potassium americium bromide KAmBr3 (space group No. 63) by r²SCAN+rVV10 -> average net Bader charge per K atom 0.85 e, average net Bader charge per Am atom 1.48 e, average net Bader charge per Br atom -0.78 e
Tl2Pb(TeO3)2 (space group R-3m) by r²SCAN+rVV10 -> energy above hull (E_hull) 84 meV atom⁻¹, cohesive energy per atom 3.77 eV/atom, mass density 7.41 g/cm^3, E_form (SOC) -0.975 eV/atom
lanthanum yttrium arsenide LaY2As3 (space group No. 71) by r²SCAN+rVV10 -> unscreened plasma frequency 1.27 eV, Fermi velocity vF (rms) 4.84 ×10⁵ m/s, interconnect figure of merit ρλ 153 ×10⁻¹⁶ Ω m², ħω_p,min 1.25 eV, ħω_p (max) 1.28 eV, resistivity × MFP along the best axis 152 ×10⁻¹⁶ Ω m²
strontium cadmium bismuth arsenide Sr2CdBiAs (space group No. 36) by r²SCAN+rVV10 -> n(Cd 4d) per atom summed over filled states 10, occupied Cd 4d band center relative to the valence band maximum -9.02 eV, n(Bi 6s) per atom summed over filled states 1.8, occupied Bi 6s band center relative to the valence band maximum -10.60 eV, n(Bi 6p) per atom summed over filled states 4.7, occupied Bi 6p band center relative to the valence band maximum -1.78 eV
Rb4ScNp3S8 (space group R-3m) by r²SCAN+rVV10 -> net magnetization 0.75 μB per atom
Mg2BN2Cl (space group No. 15) by r2SCAN -> ΔEf -1.38 eV/atom
BaMg2Ga6 (space group Immm) by r2SCAN -> small-sphere absorption in water over the 400–700 nm range 11 μm²/μm³, small-sphere absorption in water over the 700–1350 nm range 4.1 μm²/μm³
CuInGeS4 (space group I-4) by r²SCAN+rVV10 -> modulus of rigidity 23 GPa, elastic modulus 59 GPa
La-Y-In compound LaY2In6 (space group No. 191) by r2SCAN -> zz component of the La electric-field-gradient tensor in its principal axis system -3.82 ×10²¹ V/m², lanthanum electric field gradient (EFG) asymmetry parameter 0.00, magnitude of e²qQ/h at the La site 19.0 MHz, highest-frequency La NQR line 4.07 MHz, zz component of the Y electric-field-gradient tensor in its principal axis system -4.70 ×10²¹ V/m², yttrium electric field gradient (EFG) asymmetry parameter 0.00
(010)-oriented La6BO6N3 surface (space group No. 63), terminated by 2 O, with LaN beneath, from the bulk band edges by HSE06 -> surface electron affinity χ 2.76 eV
Ge3Br5F (space group No. 8) by r²SCAN+rVV10 -> n(F 2p) per atom summed over filled states 5.6, occupied F 2p band center relative to the valence band maximum -5.01 eV
Al2CuAsSe2 (space group No. 119), at 300 K by r2SCAN -> κL 8.3 W m-1 K-1, lattice thermal conductivity without isotope scattering 8.4 W m-1 K-1, polycrystalline lattice thermal conductivity (100 nm grain size) 4.2 W m-1 K-1, phonon thermal diffusivity 4.8 mm²/s, constant-volume volumetric heat capacity ρc_v 1.71 MJ/(m³ K), heat-capacity-weighted anharmonic phonon linewidth as a percentage of frequency 1.4